Computed values

Formula & Space group & Method & Unit cell volume (Z = 2) [Å³] \\
\hline
tetragonal beryllium indium aluminum telluride (BeInAlTe4) & I-4, #82 & r2SCAN meta-GGA & 432.2 \\